Calculated properties

[r2SCAN+U] Ba2CoRhO6 [I4/mmm, No. 139]: O 2p electron count per atom (filled states) = 5.1, centroid of the occupied O 2p PDOS (EF = 0) = -2.87 eV
[r2SCAN] WAlSi [Fdd2]: W 5d electron count per atom (filled states) = 5.4, centroid of the occupied W 5d PDOS (EF = 0) = -2.84 eV, Al 3p electron count per atom (filled states) = 2.1, centroid of the occupied Al 3p PDOS (EF = 0) = -4.76 eV, Si 3p electron count per atom (filled states) = 2.8, centroid of the occupied Si 3p PDOS (EF = 0) = -4.43 eV
[r2SCAN] Ca3PtP2 [Pnma, No. 62]: Pt 5d electron count per atom (filled states) = 9.3, occupied Pt 5d band center relative to the valence band maximum = -3.62 eV, P 3p electron count per atom (filled states) = 4.6, occupied P 3p band center relative to the valence band maximum = -2.91 eV
[r2SCAN] Li3CaCrN3 [R-3]: Cr 3d electron count per atom (filled states) = 4.5, occupied Cr 3d band center relative to the valence band maximum = -3.68 eV, N 2p electron count per atom (filled states) = 4.5, occupied N 2p band center relative to the valence band maximum = -3.49 eV
[r2SCAN+rVV10] Sr2IrSbN [P4/mmm, No. 123]: Ir 5d electron count per atom (filled states) = 7.7, centroid of the occupied Ir 5d PDOS (EF = 0) = -2.48 eV, Sb 5s electron count per atom (filled states) = 1.8, centroid of the occupied Sb 5s PDOS (EF = 0) = -8.77 eV, Sb 5p electron count per atom (filled states) = 4.5, centroid of the occupied Sb 5p PDOS (EF = 0) = -1.83 eV
[r2SCAN] ScMn6As4 [P-6m2, No. 187]: Sc 3d electron count per atom (filled states) = 1.9, centroid of the occupied Sc 3d PDOS (EF = 0) = -2.50 eV, Mn 3d electron count per atom (filled states) = 5.7, centroid of the occupied Mn 3d PDOS (EF = 0) = -3.15 eV, As 4s electron count per atom (filled states) = 1.7, centroid of the occupied As 4s PDOS (EF = 0) = -12.14 eV
[r2SCAN+U] La2NiPdO6 [C2/m, No. 12]: Pd 4d electron count per atom (filled states) = 7.9, occupied Pd 4d band center relative to the valence band maximum = -3.62 eV, O 2p electron count per atom (filled states) = 4.9, occupied O 2p band center relative to the valence band maximum = -2.51 eV
[r2SCAN] Pm2(CN2)S2 [C2/m, No. 12]: S 3p electron count per atom (filled states) = 4.8, occupied S 3p band center relative to the valence band maximum = -1.16 eV
[r2SCAN] Zr3Cu2Al7 [R-3m, No. 166]: Zr 4d electron count per atom (filled states) = 3.2, centroid of the occupied Zr 4d PDOS (EF = 0) = -2.10 eV, Cu 3d electron count per atom (filled states) = 9.7, centroid of the occupied Cu 3d PDOS (EF = 0) = -4.44 eV, Al 3p electron count per atom (filled states) = 2.4, centroid of the occupied Al 3p PDOS (EF = 0) = -4.11 eV
[r2SCAN] Al2Te4O11 [P2_1/c, No. 14]: Al 3p electron count per atom (filled states) = 0.7, occupied Al 3p band center relative to the valence band maximum = -4.39 eV, Te 5s electron count per atom (filled states) = 1.4, occupied Te 5s band center relative to the valence band maximum = -8.10 eV, Te 5p electron count per atom (filled states) = 1.9, occupied Te 5p band center relative to the valence band maximum = -4.32 eV
[r2SCAN+rVV10] Ca8As5I [I-4]: As 4s electron count per atom (filled states) = 1.8, occupied As 4s band center relative to the valence band maximum = -9.51 eV, As 4p electron count per atom (filled states) = 5.0, occupied As 4p band center relative to the valence band maximum = -1.40 eV, I 5p electron count per atom (filled states) = 5.6, occupied I 5p band center relative to the valence band maximum = -4.94 eV
[r2SCAN] Pb2TmSbO6 [R-3, No. 148]: Sb 5s electron count per atom (filled states) = 0.7, occupied Sb 5s band center relative to the valence band maximum = -7.91 eV, Sb 5p electron count per atom (filled states) = 1.0, occupied Sb 5p band center relative to the valence band maximum = -4.65 eV, O 2p electron count per atom (filled states) = 5.0, occupied O 2p band center relative to the valence band maximum = -2.29 eV
[r2SCAN+U] HoMnO3 [Pnma]: Ho 5d electron count per atom (filled states) = 1.2, occupied Ho 5d band center relative to the valence band maximum = -4.45 eV, Mn 3d electron count per atom (filled states) = 4.9, occupied Mn 3d band center relative to the valence band maximum = -4.27 eV, O 2p electron count per atom (filled states) = 5.0, occupied O 2p band center relative to the valence band maximum = -3.89 eV
[r2SCAN] SrCuAgGe2 [I-4m2, No. 119]: Ge 4p electron count per atom (filled states) = 3.4, centroid of the occupied Ge 4p PDOS (EF = 0) = -2.71 eV
[r2SCAN] Ba2Ca(PO4)2 [C2/m]: Ba 5p electron count per atom (filled states) = 5.9, occupied Ba 5p band center relative to the valence band maximum = -10.10 eV, P 3p electron count per atom (filled states) = 1.0, occupied P 3p band center relative to the valence band maximum = -4.48 eV, O 2p electron count per atom (filled states) = 5.2, occupied O 2p band center relative to the valence band maximum = -2.20 eV
[r2SCAN] Sc6GaSb2 [P-62m]: Sb 5s electron count per atom (filled states) = 1.6, centroid of the occupied Sb 5s PDOS (EF = 0) = -10.24 eV, Sb 5p electron count per atom (filled states) = 4.1, centroid of the occupied Sb 5p PDOS (EF = 0) = -3.47 eV
[r2SCAN] EuCo2Si2 [I4/mmm, No. 139]: Eu 5d electron count per atom (filled states) = 2.1, centroid of the occupied Eu 5d PDOS (EF = 0) = -3.60 eV, Eu 4f electron count per atom (filled states) = 6.7, centroid of the occupied Eu 4f PDOS (EF = 0) = -0.45 eV, Co 3d electron count per atom (filled states) = 8.0, centroid of the occupied Co 3d PDOS (EF = 0) = -2.09 eV
[r2SCAN] HfTiMnRu [F-43m, No. 216]: Hf 5d electron count per atom (filled states) = 3.1, centroid of the occupied Hf 5d PDOS (EF = 0) = -2.48 eV, Ti 3d electron count per atom (filled states) = 2.8, centroid of the occupied Ti 3d PDOS (EF = 0) = -1.92 eV, Mn 3d electron count per atom (filled states) = 5.9, centroid of the occupied Mn 3d PDOS (EF = 0) = -1.60 eV
[r2SCAN+rVV10] Ag2InBi2 [P2_1/m, No. 11]: Bi 6s electron count per atom (filled states) = 1.9, centroid of the occupied Bi 6s PDOS (EF = 0) = -10.92 eV, Bi 6p electron count per atom (filled states) = 3.2, centroid of the occupied Bi 6p PDOS (EF = 0) = -2.94 eV
[r2SCAN+rVV10] KAg2Sb2 [C2/m, No. 12]: K 3p electron count per atom (filled states) = 6.0, centroid of the occupied K 3p PDOS (EF = 0) = -14.44 eV, Ag 4d electron count per atom (filled states) = 9.8, centroid of the occupied Ag 4d PDOS (EF = 0) = -4.78 eV, Sb 5s electron count per atom (filled states) = 1.7, centroid of the occupied Sb 5s PDOS (EF = 0) = -9.34 eV
[r2SCAN] MgZnO2 [Pmc2_1, No. 26]: Zn 3d electron count per atom (filled states) = 9.9, occupied Zn 3d band center relative to the valence band maximum = -4.07 eV, O 2p electron count per atom (filled states) = 5.5, occupied O 2p band center relative to the valence band maximum = -2.16 eV
[r2SCAN] La2ZnSn [P21/m]: La 5d electron count per atom (filled states) = 2.2, centroid of the occupied La 5d PDOS (EF = 0) = -1.40 eV, La 4f electron count per atom (filled states) = 0.1, centroid of the occupied La 4f PDOS (EF = 0) = -1.06 eV, Zn 3d electron count per atom (filled states) = 9.9, centroid of the occupied Zn 3d PDOS (EF = 0) = -7.12 eV
[r2SCAN] La4IrAu2 [C2/m, No. 12]: Au 5d electron count per atom (filled states) = 9.5, centroid of the occupied Au 5d PDOS (EF = 0) = -5.05 eV
[r2SCAN+rVV10] NaLi2LaBr6 [R3]: La 5d electron count per atom (filled states) = 1.6, La 4f electron count per atom (filled states) = 0.2, occupied La 4f band center relative to the valence band maximum = -0.69 eV, Br 4p electron count per atom (filled states) = 5.6, occupied Br 4p band center relative to the valence band maximum = -1.08 eV
[r2SCAN] Sc2Co2Zn15 [R-3m, No. 166]: Sc 3d electron count per atom (filled states) = 2.3, centroid of the occupied Sc 3d PDOS (EF = 0) = -1.56 eV, Co 3d electron count per atom (filled states) = 8.0, centroid of the occupied Co 3d PDOS (EF = 0) = -2.03 eV, Zn 3d electron count per atom (filled states) = 10, centroid of the occupied Zn 3d PDOS (EF = 0) = -7.79 eV
[r2SCAN] CrMn4Co10Ge5 [R-3m, No. 166]: Ge 4s electron count per atom (filled states) = 1.4, centroid of the occupied Ge 4s PDOS (EF = 0) = -10.06 eV, Ge 4p electron count per atom (filled states) = 3.2, centroid of the occupied Ge 4p PDOS (EF = 0) = -4.64 eV
[r2SCAN] Ti6ON [P-31c]: Ti 3d electron count per atom (filled states) = 2.8, centroid of the occupied Ti 3d PDOS (EF = 0) = -1.42 eV, O 2p electron count per atom (filled states) = 4.9, centroid of the occupied O 2p PDOS (EF = 0) = -7.35 eV, N 2p electron count per atom (filled states) = 4.2, centroid of the occupied N 2p PDOS (EF = 0) = -5.19 eV
[r2SCAN] Ca2Mg3Si4 [C2/m, No. 12]: Si 3p electron count per atom (filled states) = 3.9, centroid of the occupied Si 3p PDOS (EF = 0) = -3.17 eV
[r2SCAN] La2RhCuGe2 [P-6m2, No. 187]: La 5d electron count per atom (filled states) = 2.0, centroid of the occupied La 5d PDOS (EF = 0) = -2.20 eV, La 4f electron count per atom (filled states) = 0.2, centroid of the occupied La 4f PDOS (EF = 0) = -1.46 eV, Rh 4d electron count per atom (filled states) = 8.4, centroid of the occupied Rh 4d PDOS (EF = 0) = -2.41 eV
[r2SCAN] NaTl(BF4)2 [P-3, No. 147]: Tl 6s electron count per atom (filled states) = 1.9, occupied Tl 6s band center relative to the valence band maximum = -0.91 eV, Tl 6p electron count per atom (filled states) = 0.3, occupied Tl 6p band center relative to the valence band maximum = -2.91 eV, B 2p electron count per atom (filled states) = 0.8, occupied B 2p band center relative to the valence band maximum = -5.17 eV
[r2SCAN] YBiSiO5 [Pbca, No. 61]: Si 3p electron count per atom (filled states) = 0.9, occupied Si 3p band center relative to the valence band maximum = -3.83 eV, O 2p electron count per atom (filled states) = 5.1, occupied O 2p band center relative to the valence band maximum = -2.22 eV
[r2SCAN] YScOSe2 [P4/nmm]: Se 4p electron count per atom (filled states) = 4.8, occupied Se 4p band center relative to the valence band maximum = -2.27 eV